First-principles data

According to DFT (r2SCAN), intermetallic Ti7Ga2 (space group P-3m1, No. 164) has a unit-cell volume (9 atoms) of 148.5 Å³ and a volume per atom of 16.50 Å³. According to r2SCAN+rVV10, AgCd3Br8 (space group C2/m) has a cell volume V of 678.5 Å³ and a number of formula units Z of 2. According to DFT (PBE), PtCoO2 (space group R-3m) has a unit cell volume (hexagonal axes, 12 atoms) of 126.2 Å³ and a volume per atom of 10.52 Å³. At the DFT (r2SCAN) level, potassium hexafluoroniobate (space group P4_2/mcm, No. 132) shows a unit cell volume (16 atoms) of 267.8 Å³. According to DFT (PBEsol), Cd2SSe (space group R-3m, No. 166) has a unit-cell volume (hexagonal axes) of 252.6 Å³ and a number of formula units Z of 3. According to PET-OMat-S+D3(BJ) (machine-learned potential), zirconium diselenide (space group P2_1/c, No. 14) has a conventional cell volume (12 atoms) of 269.6 Å³ and a volume per atom of 22.47 Å³. At the DFT (r2SCAN) level, gadolinium vanadate (space group P4/nbm, No. 125) shows a volume of the conventional unit cell (12 atoms) of 144.9 Å³. According to DFT (LDA), Cu2PdCo4Pt (space group P4/mmm) has a unit cell volume of 92.16 Å³, a number of atoms in the cell of 8 and a volume per atom of 11.52 Å³.